Calculated properties

Be2NiO10Si2Yb2 in P21/c was studied in r2SCAN+U, where its effective density of valence states at 300 K equals 3.4e+20 per cm³, its distance to the next valence band of its spin equals 0.00 eV and its distance to the valence top of the other spin equals 0.61 eV.